Simulation summary

compound, symmetry, case, theory, remark, ε_s, measured
Y6WO12, #148, +1.5% biaxial strain in the (11-20) plane, r²SCAN, -, 24.1, -
SbAsN6, #146, +1.5% uniaxial strain along [11-20], GGA-PBEsol, doubtful, 16.0, -
KSbF6 (potassium hexafluoroantimonate(V)), #225, +1% uniaxial strain along [001], GGA-PBEsol, -, 3.2, -
InS (indium monosulfide), #187, -, r2SCAN and r2SCAN+rVV10, -, 8.8, -
K4SeSO6, #156, -, r2SCAN+D3(BJ), -, 7.5, -
Al2ZrO5, #63, +1% biaxial strain in the (001) plane, GGA-PBEsol, doubtful: two programs disagree under PBEsol, 23.0, -
Ba3ZnNb2O9 (barium zinc niobate), #164, -, r²SCAN, -, 52.3, "Ba3ZnNb2O9 (perovskite): static permittivity = 40 (ceramic, microwave frequency)"
Ba3SiS5, P-43m, -, PBEsol+D4, -, 9.4, -
BaCu2Se2, #139, -, r²SCAN, -, 23.1, -
Mg4V2O9, #165, -, r²SCAN, -, 16.4, -
Na2ThSb2, #164, -, r²SCAN, -, 20.7, -
SrGe3Se4, #160, -, B3LYP, -, 18.7, -
ZnCoTeO6, P-31c, -, r2SCAN+U and HSE06, -, 13.9, -
Sr4Be2Al6O3(BO3)8, #155, -, r²SCAN, -, 5.0, -
K2GeF6 (potassium fluorogermanate), #164, -, r²SCAN, -, 6.3, -
BaZnGeSe4, #40, -, r²SCAN, -, 9.2, -
FrBrCl, #12, at 2 GPa, r²SCAN, -, 8.2, -
Nd2MgTiO6 (neodymium magnesium titanate), #14, -, r²SCAN, -, 24.0, "static permittivity = 26 (ceramic, microwave frequency)"
tetragonal zinc difluoride, -, -, HSE06+D3, -, 7.5, -
YScAl2N4, #12, +2.4% biaxial strain in the (010) plane, r²SCAN, -, 35.1, -
FeV2O6, C2/c, -, r2SCAN+U and HSE06, -, 9.0, -
RbBeP, #194, -, GGA-PBEsol, doubtful, 10.5, -
Na3Rh(NO2)6 (sodium hexanitritorhodate(III)), #166, -, r²SCAN, -, 5.5, -
CuP2O6, C2/c, -, r2SCAN and HSE06, -, 5.6, -
cubic Na3SbSe4, I-43m, -, HSEsol, -, 13.1, -
RbNdP4O12 (rubidium neodymium tetraphosphate), #15, -, r²SCAN, -, 7.0, -
BaCaBi2O4I2, Amm2, +3% biaxial strain in the (001) plane, r²SCAN, -, 17.5, -
MoSeCl3, #15, -, r2SCAN+U+rVV10 and HSE06, -, 6.5, -
Sm2Ta2O7Cl2, #12, -, r²SCAN, -, 22.5, -
In2O3 (indium(III) oxide), #60, -1.5% uniaxial strain along [010], r2SCAN+D4, -, 13.4, -
SrEr2O4, Pnma, -, r²SCAN, -, 17.4, -
GeP2S6, #146, -, r2SCAN and r2SCAN+rVV10, -, 12.1, -